| Crystal | Space group | Case | Theory | Remark | Result |
|---|---|---|---|---|---|
| NiGe (101) (Pnma) contact on TaRuSb (110) (F-43m) | - | - | r²SCAN+rVV10 with HSE06 band edges | this method failed a lab check: a barrier's change between two metals on one substrate | n-type Schottky barrier 0.52 eV; p-type Schottky barrier 0.72 eV |
| R-3m Bi2Se3(0001) on C2/c BiVO4(010) | - | - | r²SCAN+rVV10 | - | interfacial work of separation 0.311 J/m²; d_min (film–substrate) 2.99 angstrom; interface dipole -0.459 eV |
| Ag2InGaTe4 | I-4 | Ag on In's site | r²SCAN+rVV10 with HSE06 band edges | further charges may be stable | number of unpaired electrons (q = -1) 1; number of unpaired electrons (q = -2) 0.00 |
| barium strontium platinum germanide (BaSrPt2Ge6) | No. 38 | -1.5% uniaxial strain along [001] | HSE06 | - | lowest zone-center optical phonon frequency (negative if imaginary) 83.83 cm-1 |
| thallium magnesium manganese fluoride (Tl4Mg3MnF12) | No. 229 | - | r²SCAN+U | - | magnetic moment 0.2 μB/atom |
| Hf2Au–F-terminated diamond (001) interface | - | - | r²SCAN with HSE06 band edges | this method failed its lab check | n-type Schottky barrier 1.38 eV; p-type Schottky barrier 3.91 eV |
| barium tantalum oxide (Ba3Ta2O8) | No. 166 | substitutional tungsten on the tantalum site (WTa), 1 in 4 | r²SCAN | - | energy of substitution 3.9 eV |
| TaPt6Cu5 intermetallic | No. 65 | - | r²SCAN | - | imaginary part of the interband dielectric function at 3 eV 17; imaginary part of the interband dielectric function at 5 eV 6.6 |